Calculated properties

Sr4Bi2S (No. 139) was studied in r²SCAN+rVV10, where its hole effective mass mh* in the (001) plane equals 1.1 m0 and its c-axis hole mass mh,c equals 0.18 m0.

a Cu3Si(010) slab (No. 59) was studied in DFT (r2SCAN), where its WF equals 4.93 eV.

Within r²SCAN+rVV10, KNaZn2As2 (No. 164) is found to have a density of 4.06 g/cm3, an energy above the lowest-energy combination of other phases of 3 meV/atom and a cohesive energy of the solid of 2.48 eV/atom.

Within DFT (r2SCAN), Na3Ca3AlP4 (No. 186) (300 K) is found to have a phonon frequency below which 50% of the heat is carried of 49 cm-1 and a phonon frequency below which 90% of the heat is carried of 168 cm-1.

Within DFT (r2SCAN), Ni3InSnS2 (No. 166) is found to have a bulk modulus (K) of 79.7 GPa.

Within DFT (r2SCAN), YCu3S3 (R-3) is found to have an rms displacement of Y along c at 298 K of 0.084 Å, a r.m.s. amplitude of thermal vibration of Y transverse to the c-axis at T = 298 K of 0.083 Å, an rms displacement of Cu along c at 298 K of 0.126 Å, a r.m.s. amplitude of thermal vibration of Cu transverse to the c-axis at T = 298 K of 0.123 Å, an rms displacement of S along c at 298 K of 0.091 Å and a r.m.s. amplitude of thermal vibration of S transverse to the c-axis at T = 298 K of 0.087 Å.

Within DFT-PBEsol, TiCo2Ga (Fm-3m) (remark: without LO-TO splitting) is found to have a top zone-centre optical mode of 270 cm-1.

Within DFT-PBEsol, LiSr2O6I (No. 148) is found to have a single-crystal elastic constant C33 of 181.5 GPa, a single-crystal elastic constant C44 of 41.52 GPa, an isotropic Poisson ratio (VRH) of 0.399, a polycrystalline longitudinal sound velocity of 4.530 km s⁻¹, a vt (polycrystal) of 1.860 km s⁻¹ and a Debye temperature derived from elastic moduli of 271.1 K.

PrCuIn (No. 189) was studied in DFT (r2SCAN), where its mean phonon frequency ⟨ω⟩ for Pr atoms equals 95 cm-1, its mean phonon frequency ⟨ω⟩ for Cu atoms equals 118 cm-1 and its mean phonon frequency ⟨ω⟩ for In atoms equals 105 cm-1.

Within DFT (r2SCAN), NiAgAu (No. 129) is found to have a Vzz at the Ni nucleus of -2.99 ×10²¹ V/m², a Ni quadrupolar asymmetry parameter ηQ of 0.00, a size of the Ni NMR quadrupolar coupling CQ of 11.7 MHz, a highest pure quadrupole resonance frequency of nickel of 5.85 MHz, a Vzz at the Ag nucleus of -0.61 ×10²¹ V/m² and an Ag quadrupolar asymmetry parameter ηQ of 0.00.

Within DFT (r2SCAN), PdB11Si4 (P1) (far pair) (remark: doubtful: the reference from which the result counts may be unsound) is found to have an E_int of the pair (< 0 for attraction) of -2.050 eV.

C2H7NO2S (No. 14) was studied in r²SCAN+rVV10 shifted to the HSE06 gap, where its static index of refraction (electronic only) equals 1.58, its optical dielectric constant equals 2.48, its refractive index at 589 nm equals 1.59, its long-wavelength birefringence equals 0.028, its birefringence (λ = 589 nm) equals 0.029 and its Abbe no. equals 71.

Within DFT (r2SCAN), Zn2Ti3O8 (P4332) is found to have a Raman shift of the strongest line of 738 cm-1, an integrated intensity of the strongest Raman line as a percentage of the total of 24, an absolute Raman scattering efficiency of the strongest line of 370 ×10⁻⁹ per cm per sr, a total Raman efficiency S_tot of 1500 ×10⁻⁹ per cm per sr and an average electronic contribution to the dielectric constant of 4.94.

Within DFT (r2SCAN), CaNiGa3 (I4mm) is found to have an absorption cross section per particle volume (C_abs/V) for a small sphere immersed in water, 400 to 700 nm of 20 μm²/μm³ and an absorption cross section per particle volume (C_abs/V) for a small sphere immersed in water, 700 to 1350 nm of 4.5 μm²/μm³.

Within HLE16, Sr2LuAsO6 (No. 12) is found to have a calculated minimum direct band gap of 3.728 eV.

Within DFT (r2SCAN), NaLi2Cl3 (No. 139) is found to have a r2SCAN band gap without spin-orbit coupling of 6.62 eV.

C17H18O4 (No. 9) was studied in r²SCAN+rVV10 shifted to the HSE06 gap, where its static index of refraction (electronic only) equals 1.78, its optical dielectric constant equals 3.18, its refractive index at 589 nm equals 1.86, its long-wavelength birefringence equals 0.234, its birefringence (λ = 589 nm) equals 0.297 and its Abbe no. equals 12.

Within r²SCAN+rVV10 with HSE06 band edges, a trigonal HfS2(0001)/orthorhombic BaPdS2(110) stack is found to have a valence band lineup (HfS2 measured from BaPdS2) of -1.19 eV and a conduction band lineup (HfS2 measured from BaPdS2) of -0.54 eV.

Within DFT (r2SCAN), MgTa3B8 (No. 191) is found to have a free-carrier plasma frequency of 5.15 eV, a Fermi velocity vF (rms) of 6.05 ×10⁵ m/s, a figure of merit ρ0λ of 12.4 ×10⁻¹⁶ Ω m², a minimum unscreened plasma frequency of 4.15 eV, a max. plasma freq. of 5.58 eV and a figure of merit ρλ along the optimal transport axis of 10.5 ×10⁻¹⁶ Ω m².

Ba2InZrO6 (No. 225) was studied in DFT (r2SCAN), where its Curie point temperature equals 147 K, its MFA critical temperature Tc equals 181 K, its TCW equals 181 K and its energy span of the magnon dispersion equals 740 meV.

Zr3Si (Pnma) was studied in DFT (r2SCAN), where its Zr-4d N(EF) per eV per Zr atom equals 0.95 and its Si-3p N(EF) per eV per Si atom equals 0.13.

Within DFT (r2SCAN), Ti6Ni7Al16 (No. 225) is found to have an ω_max of 435 cm-1, a first moment of the normalized phonon density of states of 260 cm-1, a Debye temperature from the mean phonon frequency of 498 K, a largest phonon DOS gap of 14 cm-1, a vibrational zero-point energy of 48.3 meV/atom and an isochoric specific heat capacity (298 K) of 0.556 J/g·K.

CaPdUSe3 (P21/m) was studied in DFT (r2SCAN), where its E_form equals -1.51 eV/atom.

Within hybrid DFT (HSE06), KMnBr3 (No. 62) is found to have an optical dielectric constant of 3.32, a refractive index (RI) of 1.82, a birefringence of 0.049, a below-gap reflectance of 0.085 and an optical polarizability of 14.6 Å³ per formula unit.

Within r²SCAN with HSE06 band edges, O on Bi's site in Hf3Ni4Bi4 (I-42m) (site 4c at 0 0.5 0) (remark: further charges may be stable) is found to have a N_unpaired (q = 0) of 1 and a N_unpaired (q = -1) of 0.00.

Kr (No. 194) was studied in HSE06+BSE, where its binding energy of the lowest zero-momentum exciton equals 2.016 eV, its optical gap (lowest bright exciton) equals 6.629 eV and its refractive index at λ = 589 nm from the Bethe–Salpeter equation equals 1.450. Measurements on Kr (fcc, Fm-3m) find an exciton binding energy of 1.53 eV (Wannier series Rydberg from n>1 states; n=1 exciton deviates, exciton series spectra). Measurements on Kr (solid, Fm-3m) find a refractive index of 1.346 (at 546.1 nm, solid at the triple point).

MgSc2HfO6 (R-3) was studied in G0W0+BSE, where its binding energy of the lowest zero-momentum exciton equals 0.911 eV, its optical gap (lowest bright exciton) equals 6.080 eV and its refractive index at λ = 589 nm from the Bethe–Salpeter equation equals 2.027.

MgGa4O7 (C2/c) (at 300 K) was studied in DFT (r2SCAN), where its intragrain lattice thermal conductivity along a for a grain size of 100 nm equals 3.9 W/(m K), its single-grain lattice thermal conductivity κl (b axis, 100 nm grain) equals 3.1 W/(m K) and its grain-interior phonon thermal conductivity parallel to c at 100 nm grain size equals 6.1 W/(m K).

Within hybrid DFT (HSE06), MoWIrNi (No. 69) is found to have a B0 of 317 GPa.

Cs2HfBr4F2 (No. 139) was studied in r²SCAN+rVV10, where its calculated band-gap energy equals 3.74 eV.

CsCdIrBr6 (No. 149) was studied in r²SCAN+rVV10, where its energy above the convex hull equals 61 meV/atom, its cohesive energy of the solid equals 3.01 eV/atom, its density equals 4.71 g/cm3 and its E_form (SOC) equals -0.940 eV/atom.

Within r²SCAN+U, K2YPuO6 (No. 225) is found to have an E_form of -2.72 eV/atom.